When Co2Al2PbSi in Imma is calculated with hybrid DFT (HSE06) (remark: another spin order may be lower), the magnetic moment is 1.29 μB per formula unit.

When Y4PdS2 in Cmcm is calculated with DFT (r2SCAN), the magnetic moment is 0.43 μB per formula unit.

We ran DFT (r2SCAN) on Na<sub>2</sub>SiH<sub>6</sub> in P-3m1 and found that its magnetic moment is 0.00 μB per formula unit.

We ran LDA (VWN) on 1T-VS<sub>2</sub> and found that its magnetic moment is 0.00 μB per formula unit.

We ran DFT (r2SCAN) on ScMg<sub>2</sub>Zn in Pmma and found that its magnetic moment is 0.00 μB per formula unit.

We ran DFT (r2SCAN) on Mn2FePt4Ga in I4/mmm and found that its magnetic moment is 0.00 μB per formula unit.

When InZr<sub>3</sub>F<sub>13</sub> in P-3m1 is calculated with r2SCAN+rVV10, the magnetic moment is 0.00 μB per formula unit.

When GdHS in P-6m2 is calculated with DFT-PBE, the magnetic moment is 0.00 μB per formula unit.

We ran r2SCAN+U on Rb<sub>4</sub>CuSi<sub>2</sub>O<sub>7</sub> in P-1 and found that its magnetic moment is 0.00 μB per formula unit.

When CaZnF5 in C2/c is calculated with DFT (r2SCAN), the magnetic moment is 1.00 μB per formula unit.

We ran OFR2 on MnPt<sub>3</sub> in P4/mmm (remark: not the ground state) and found that its magnetic moment is 3.95 μB per formula unit.

When CeNiCu in C2/m is calculated with DFT (r2SCAN) (remark: the magnetic order is undecided), the magnetic moment is 0.00 μB per formula unit.

We ran BEEF-vdW on Mn<sub>7</sub>Ni in Pmmm (remark: doubtful; another spin order may be lower) and found that its magnetic moment is 1.21 μB per formula unit.

When Cu<sub>2</sub>SO<sub>4</sub> in Fddd is calculated with r2SCAN+U, the magnetic moment is 0.00 μB per formula unit.

When PtNi<sub>3</sub> in C2/m is calculated with SCAN+rVV10, the magnetic moment is 2.59 μB per formula unit.

When Co<sub>4</sub>PdRu<sub>3</sub> in P-6m2 is calculated with rSCAN (remark: not the ground state), the magnetic moment is 7.82 μB per formula unit.